Crystal; Symmetry; System; Theory; Remark; Result
Mn3Zn10; Fmm2; -; r²SCAN; -; "3d-projected local density of states at the Fermi level per eV per manganese atom 0.62; 3d-projected local density of states at the Fermi level per eV per zinc atom 0.007"
PtAg3; Pm-3m; -; GGA-PBEsol; -; lowest optical-branch frequency at the BZ center (negative for an imaginary mode) 118.0 cm⁻¹
YFe3; R-3m; -; r²SCAN; -; volume per atom 15.8 Å³/atom
CsOsO3N; Pnma; -; r²SCAN; -; "mean Bader atomic volume of cesium 35.0 Å^3; mean Bader atomic volume of osmium 13.3 Å^3; mean Bader atomic volume of oxygen 18.5 Å^3; mean Bader atomic volume of nitrogen 19.9 Å^3"
hexagonal La2O3; P-3m1; Zr on La's site next to a vacancy of O; HSE; -; binding energy of the complex ((Zr(La)–V(O)) (q = +2) formed from Zr(La) (q = +1) + V(O) (q = +1), energy cost of separating the pair) 0.23 eV
Mg2SnCl6; P-31m; -; r2SCAN+rVV10; -; formation energy per atom -1.86 eV atom⁻¹
FeB12H12; P-1; -; r2SCAN+rVV10 shifted to the HSE06 gap; -; "n_∞ 1.80; electronic part of the relative permittivity (ε_el) 3.25; index of refraction at 589 nm 1.83; birefringence in the long-wavelength limit 0.181; optical anisotropy Δn (589 nm) 0.203; Abbe number 40"
TiNbPdCu; P4mm; -; r²SCAN; -; "3d-projected local density of states at the Fermi level per eV per titanium atom 0.60; 4d-projected local density of states at the Fermi level per eV per niobium atom 1.00; 4d-projected local density of states at the Fermi level per eV per palladium atom 0.17; 3d-projected local density of states at the Fermi level per eV per copper atom 0.11"
FeAl2; Cmcm; -; r²SCAN; -; "mean-field ordering temperature 550 K; T_CW 550 K"
rock-salt RbF; -; -; r²SCAN; -; electron band mass 0.49 m_e
Sr2Ir3O8; C2/m; -; r²SCAN; -; "b-axis electron effective mass 1.6 m_e; m_e* at 2° from c 2.3 m_e; electron mass in a direction 2° away from the perpendicular to the b–c plane 24 m_e"
AgAu5Sb6; C2/m; -; r²SCAN; -; "interband ε_2 at 3 eV 8.7; interband ε_2 at 5 eV 3.3"
MgZnS2; Pmc21; V(S), Wyckoff position 2a (0, 0.17, 0.39); r2SCAN with HSE06 band edges; -; "zero-phonon line (ZPL) for hole capture at q = 0 1.99 eV; Franck-Condon shift d_FC for capture of a hole by a center of charge 0 1.23 eV; average vibrational quantum for hole capture by a center of charge 0 20 meV; Huang–Rhys factor (lower bound) for hole capture in the 0 charge state 60.5; classical barrier ΔE_b for non-radiative hole capture in the 0 charge state 0.12 eV; peak emission energy E_em for hole capture at charge 0 (if radiative) 0.76 eV"
C6H14N4O6Zn; P-1; -; r2SCAN+rVV10; -; "m_e* at 17° from c 2.5 m_e; electron mass in a direction 21° away from the perpendicular to the b–c plane 3.5 m_e; electron effective mass at 6° from the normal to the ac plane 4.6 m_e"
Nb2RhGa; Pmmm; -; r²SCAN; -; DOS at E_F 0.56 per eV per atom
SrPd3Zn2; P6/mmm; -; r²SCAN; -; volume per atom 18.2 Å³/atom
cubic KBr(100)/tetragonal ThOTe(001) junction; -; -; r2SCAN+rVV10 with HSE06 band edges; -; "ΔE_v (KBr relative to ThOTe) -1.28 eV; ΔE_c (KBr relative to ThOTe) 3.69 eV"
LaAg2Al4Si; P4/nmm; -; r²SCAN; -; "principal component of the electric field gradient at the lanthanum site 7.55 ×10²¹ V/m²; electric field gradient asymmetry η at the lanthanum nucleus 0.00; unsigned quadrupole coupling constant (QCC) of La 37.6 MHz; highest NQR transition frequency for La 8.06 MHz; principal component of the electric field gradient at the aluminum site 1.30 ×10²¹ V/m²; electric field gradient asymmetry η at the aluminum nucleus 0.84"
r-BS; R-3m; V(B); r2SCAN+rVV10 with HSE06 band edges; further charges may be stable; "(-/0) CTL above the VBM 0.21 eV; (-/0) CTL below the CBM 2.75 eV; (2-/-) CTL above the VBM 2.57 eV; (2-/-) CTL below the CBM 0.38 eV"
Ni2Au2Sn3; Amm2; -; r²SCAN; -; theoretical band gap 0.00 eV
CaSi2B2O8; P-1; -; Boltzmann equation in r2SCAN; -; "Wigner coherence term as a fraction of the total lattice thermal conductivity at room temperature (r2SCAN, Boltzmann transport) 21.68 %; max-to-min anisotropy ratio of the phonon thermal conductivity at room temperature from r²SCAN BTE calculations 1.25; minimum over directions of the lattice thermal conductivity κ_l at room temperature from r2SCAN Boltzmann transport 3.64 W/mK; r2SCAN BTE mode-averaged phonon linewidth normalized by frequency at room temperature 2.72 %; avg. lattice thermal conductivity (LTC) at room temperature with the r2SCAN meta-GGA 4.13 W/mK"
Ba2BiInS5; Cmc21; Sn on In's site, in the growth that favours it most; r2SCAN+rVV10 with HSE06 band edges; -; "formation energy in the +1 charge state with the Fermi level at the valence band maximum -1.16 eV; formation energy in the -1 charge state with the Fermi level at the valence band maximum 2.08 eV"
Ba2TiSe3S; Immm; holes; r2SCAN + spin-orbit coupling; The undoped crystal's own electrons and holes change the coefficient by 10 μV/K or more up to 10²⁰ per cm³ at 300 K, up to 10²⁰ at 600 K and up to 10²¹ at 900 K, and the second set's often at heavier doping and lower temperature too. Those values, of which some even have their sign reversed, hang on the gap, and on giving electrons and holes the same relaxation time. r2SCAN usually makes a gap too narrow. HSE06 gives these bands a gap of 0.36 eV; "peak thermoelectric power factor per relaxation time at room temperature 11 ×10¹⁰ W/(m K² s); peak thermoelectric power factor per relaxation time at 600 K 32 ×10¹⁰ W/(m K² s); peak thermoelectric power factor per relaxation time at 900 K 42 ×10¹⁰ W/(m K² s)"
ZrTe2; R-3m; -; rVV10; -; "near-Fermi-level density of states (DOS, window half-width ≈ 0.2 eV) 0.302 states/eV per atom; mean carrier speed at the Fermi energy 4.516 10⁵ m/s"
BeGaAsTe; P3m1; -; r2SCAN+rVV10; -; formation energy per atom -0.43 eV atom⁻¹
Ni2InAuSn2; P-4m2; -; HISS; -; lowest optical-branch frequency at the BZ center (negative for an imaginary mode) 72.87 cm⁻¹
AlAs0.75Sb0.25/Si0.125Ge0.875 on GaAs(110); -; -; HSE06 + spin-orbit coupling; this method failed a lab check: barrier for electrons; ΔE_c (Si0.125Ge0.875 relative to AlAs0.75Sb0.25) 0.172 eV
Mg2Zn6Ga; P-3m1; -; r²SCAN; -; "smallest zinc–zinc separation d_min 2.53 Å; Zn–Ga nearest-neighbor distance 2.59 Å; Mg–Zn nearest-neighbor distance 2.97 Å"
pyrochlore Sc2Si2O7; Fd-3m; hole transport; r2SCAN + spin-orbit coupling; -; "Seebeck coefficient at 600 K and a carrier concentration of 1e+18 cm⁻³ 825 μV K⁻¹; Seebeck coefficient at 600 K and a carrier concentration of 1e+19 cm⁻³ 627 μV K⁻¹; Seebeck coefficient at 600 K and a carrier concentration of 1e+20 cm⁻³ 429 μV K⁻¹; Seebeck coefficient at 600 K and a carrier concentration of 1e+21 cm⁻³ 230 μV K⁻¹"
Li4CrO4; Cmcm; -; r2SCAN + spin-orbit coupling; -; spin-only saturation magnetization μ₀M_s 0.27 T
Cu2ZnAl; P4/mmm; -; r²SCAN; -; "450 nm reflectance 64 %; 550 nm reflectance 61 %; 633 nm reflectance 56 %; 650 nm reflectance 55 %"
Tl2NiGeO6; C2/m; -; r2SCAN+U shifted to the HSE06 gap; -; "refractive index at 589 nm nearly normal to the bc plane 2.50; RI at 589 nm (along b) 2.60; n(589 nm) at 10° from c 2.64"